{"compound": "GaSiO3", "space_group": "P-31m, trigonal", "method": "MS-PBEl", "unit cell volume (10 atoms) [Å³]": 117.7, "volume per atom [Å³]": 11.77}
{"compound": "half-Heusler PdMnSb", "space_group": "F-43m, cubic", "method": "SevenNet-l3i5 (machine-learned potential)", "unit cell volume [Å³]": 243.8, "number of formula units Z": 4}
{"compound": "wollastonite-1A (monocalcium silicate)", "method": "r2SCAN meta-GGA", "unit cell volume (30 atoms) [Å³]": 397.5}
{"compound": "NbMoTi2O8", "space_group": "C222", "method": "DFT (PBEsol)", "unit cell volume (24 atoms) [Å³]": 288.1, "volume per atom [Å³]": 12.00}
{"compound": "CaCP2", "space_group": "R-3m", "method": "PET-OMat-S (machine-learned potential)", "unit cell volume (hexagonal axes) [Å³]": 329.9, "number of formula units Z": 3}
{"compound": "caesium dihydrogen phosphate", "space_group": "P21, monoclinic", "method": "PBE+D3(BJ)", "unit cell volume (Z = 2) [Å³]": 240.7}
{"compound": "InZn2AgSe4", "space_group": "Fmm2, orthorhombic", "method": "DFT (PBEsol)", "unit cell volume [Å³]": 789.7, "number of formula units Z": 4, "volume per atom [Å³]": 24.68}
{"compound": "Zn2Cd3MgS6", "space_group": "Cm, monoclinic", "method": "DFT (PBEsol)", "unit cell volume (Z = 2) [Å³]": 539.6}
{"compound": "Al3Pd2CoTb3", "space_group": "Imm2, orthorhombic", "method": "DFT (PBE)", "unit cell volume [Å³]": 711.7, "number of formula units Z": 4}
{"compound": "Ni2YLa", "space_group": "Pm, monoclinic", "method": "r2SCAN meta-GGA", "unit cell volume [Å³]": 85.03, "number of atoms in the cell": 4}
{"compound": "CrFeO3", "space_group": "R32, rhombohedral", "method": "PET-OMat-S (machine-learned potential)", "unit cell volume (hexagonal axes) [Å³]": 313.3, "number of atoms in the cell": 30}
{"compound": "Pt2MgSi", "space_group": "I4/mmm, tetragonal", "method": "DFT (PBEsol)", "unit cell volume (8 atoms) [Å³]": 115.7}
{"compound": "Fe2Cs4O5", "space_group": "C2/c, monoclinic", "method": "r2SCAN+U", "unit cell volume [Å³]": 995.3, "number of formula units Z": 4}
{"compound": "La3GeS2", "space_group": "Immm, orthorhombic", "method": "r2SCAN meta-GGA", "unit cell volume [Å³]": 330.0, "number of atoms in the cell": 12, "volume per atom [Å³]": 27.50}
{"compound": "MnTi3", "space_group": "Immm, orthorhombic", "method": "HSE06 hybrid DFT", "unit cell volume [Å³]": 120.6, "number of formula units Z": 2, "volume per atom [Å³]": 15.08}
{"compound": "Na2SiBr6", "space_group": "Fm-3m, cubic", "method": "optB86b-vdW", "unit cell volume (Z = 4) [Å³]": 1008}
{"compound": "InSm2Ge2", "space_group": "P4/mbm, tetragonal", "method": "r2SCAN+rVV10", "unit cell volume [Å³]": 234.6, "number of atoms in the cell": 10}
{"compound": "rhombohedral BiI3", "space_group": "R-3", "method": "r2SCAN+D4", "unit cell volume (hexagonal axes, Z = 6) [Å³]": 1060}
{"compound": "ZnYPSe", "space_group": "R-3m, rhombohedral", "method": "HSE06+D3", "unit cell volume (hexagonal axes) [Å³]": 557.9, "number of atoms in the cell": 24}
{"compound": "AlZnCsF6", "space_group": "P312, trigonal", "method": "DFT (PBEsol)", "unit cell volume (9 atoms) [Å³]": 151.2, "volume per atom [Å³]": 16.80}
{"compound": "C15 V2Ta", "method": "PET-OMAD-S (machine-learned potential)", "unit cell volume [Å³]": 350.1, "number of atoms in the cell": 24, "volume per atom [Å³]": 14.59}
{"compound": "Fe3As2", "space_group": "P-3m1, trigonal", "method": "DFT (PBEsol)", "unit cell volume (5 atoms) [Å³]": 63.53}
{"compound": "ZnBa2H2", "space_group": "I4/mmm, tetragonal", "method": "r2SCAN+rVV10", "unit cell volume [Å³]": 264.2, "number of formula units Z": 2}
{"compound": "VFeLa2O6", "space_group": "P-1, triclinic", "method": "r2SCAN+U", "unit cell volume (Z = 1) [Å³]": 122.0}